Calculations on YPS4 (I41/acd) with r²SCAN yield an average QTAIM atomic volume of Y of 15.0 Å3, an average QTAIM atomic volume of P of 9.8 Å3 and an average QTAIM atomic volume of S of 28.2 Å3.

With r²SCAN, we obtain for Na₂YIO₆ (P2₁/c) an average QTAIM atomic volume of Na of 8.3 Å3, an average QTAIM atomic volume of Y of 12.3 Å3, an average QTAIM atomic volume of I of 8.2 Å3 and an average QTAIM atomic volume of O of 14.8 Å3.

With r²SCAN, we obtain for C14 YOs₂ (P6₃/mmc) an average QTAIM atomic volume of Y of 13.7 Å3 and an average QTAIM atomic volume of Os of 20.0 Å3.

Calculations on Fe₂PdAl₃ (P4/mmm) with r²SCAN yield an average QTAIM atomic volume of Fe of 18.1 Å3, an average QTAIM atomic volume of Pd of 21.0 Å3 and an average QTAIM atomic volume of Al of 6.7 Å3.

With r²SCAN, we obtain for Y₄CoRh (C2/c) an average QTAIM atomic volume of Y of 20.4 Å3, an average QTAIM atomic volume of Co of 28.7 Å3 and an average QTAIM atomic volume of Rh of 39.1 Å3.

Calculations on LaAu₄In₅ (C2/m) with r²SCAN yield an average QTAIM atomic volume of La of 22.7 Å3, an average QTAIM atomic volume of Au of 28.3 Å3 and an average QTAIM atomic volume of In of 22.4 Å3.

Calculations on V₂CAs MAX phase with r²SCAN yield an average QTAIM atomic volume of V of 8.6 Å3, an average QTAIM atomic volume of C of 11.3 Å3 and an average QTAIM atomic volume of As of 18.6 Å3.

With r²SCAN, we obtain for Sc2B3C2 (Cmmm) an average QTAIM atomic volume of Sc of 9.9 Å3, an average QTAIM atomic volume of B of 6.8 Å3 and an average QTAIM atomic volume of C of 16.2 Å3.

With r²SCAN, we obtain for HfZrPt₂ (Amm2) an average QTAIM atomic volume of Hf of 13.3 Å3, an average QTAIM atomic volume of Zr of 13.2 Å3 and an average QTAIM atomic volume of Pt of 24.5 Å3.

Calculations on MgCdCo2F8 (Cmmm) with r2SCAN+U yield an average QTAIM atomic volume of Mg of 4.5 Å3, an average QTAIM atomic volume of Cd of 14.1 Å3, an average QTAIM atomic volume of Co of 9.5 Å3 and an average QTAIM atomic volume of F of 13.8 Å3.

Calculations on NbCo₂B₂ (I4/mmm) with r²SCAN yield an average QTAIM atomic volume of Nb of 11.6 Å3, an average QTAIM atomic volume of Co of 9.8 Å3 and an average QTAIM atomic volume of B of 8.3 Å3.

With r²SCAN, we obtain for BaSrAg₂O₄ (I4/mmm) an average QTAIM atomic volume of Ag of 17.4 Å3, an average QTAIM atomic volume of Ba of 21.5 Å3, an average QTAIM atomic volume of Sr of 17.0 Å3 and an average QTAIM atomic volume of O of 13.3 Å3.

Calculations on La12Co6Ga (Im-3) with r²SCAN yield an average QTAIM atomic volume of La of 28.2 Å3, an average QTAIM atomic volume of Co of 22.3 Å3 and an average QTAIM atomic volume of Ga of 41.6 Å3.

With r²SCAN, we obtain for TiNi₇Sb₂As₂ (I4/mmm) an average QTAIM atomic volume of Ti of 8.9 Å3, an average QTAIM atomic volume of Ni of 12.7 Å3, an average QTAIM atomic volume of Sb of 22.2 Å3 and an average QTAIM atomic volume of As of 20.5 Å3.

With r²SCAN, we obtain for Rh4Zn3Ge (P4/mmm) an average QTAIM atomic volume of Rh of 15.9 Å3, an average QTAIM atomic volume of Zn of 10.3 Å3 and an average QTAIM atomic volume of Ge of 12.0 Å3.

With r2SCAN+rVV10, we obtain for UO₂Br₂·3H₂O (P2₁/c) an average QTAIM atomic volume of U of 15.5 Å3, an average QTAIM atomic volume of O of 17.2 Å3, an average QTAIM atomic volume of H of 2.1 Å3 and an average QTAIM atomic volume of Br of 38.5 Å3.

With r²SCAN, we obtain for BaGa₄O₇ (Pmn2₁) an average QTAIM atomic volume of Ba of 26.7 Å3, an average QTAIM atomic volume of Ga of 8.7 Å3 and an average QTAIM atomic volume of O of 15.6 Å3.

Calculations on Cs₂AgCmBr₆ (Fm-3m) with r2SCAN+rVV10 yield an average QTAIM atomic volume of Cs of 41.2 Å3, an average QTAIM atomic volume of Ag of 19.1 Å3, an average QTAIM atomic volume of Cm of 19.6 Å3 and an average QTAIM atomic volume of Br of 39.2 Å3.

Calculations on La₄FeGa (P-1) with r²SCAN yield an average QTAIM atomic volume of La of 29.6 Å3, an average QTAIM atomic volume of Fe of 24.0 Å3 and an average QTAIM atomic volume of Ga of 35.3 Å3.

Calculations on Fr₂VSe₃ (Cmcm) with r2SCAN+rVV10 yield an average QTAIM atomic volume of Fr of 42.8 Å3, an average QTAIM atomic volume of V of 10.9 Å3 and an average QTAIM atomic volume of Se of 37.5 Å3.

With r2SCAN+rVV10, we obtain for Cs2VTeSe2 (C2/m) an average QTAIM atomic volume of Cs of 40.3 Å3, an average QTAIM atomic volume of V of 12.0 Å3, an average QTAIM atomic volume of Te of 55.6 Å3 and an average QTAIM atomic volume of Se of 41.9 Å3.

With r2SCAN+rVV10, we obtain for Sr₃BiS₄ (I4/mmm) an average QTAIM atomic volume of Sr of 18.8 Å3, an average QTAIM atomic volume of Bi of 27.6 Å3 and an average QTAIM atomic volume of S of 32.8 Å3.

Calculations on Ra₂Ge (Pnma) with r²SCAN yield an average QTAIM atomic volume of Ra of 38.5 Å3 and an average QTAIM atomic volume of Ge of 52.4 Å3.

Calculations on Sr2Pd3In6 (P-62m) with r²SCAN yield an average QTAIM atomic volume of Sr of 20.4 Å3, an average QTAIM atomic volume of Pd of 26.9 Å3 and an average QTAIM atomic volume of In of 25.4 Å3.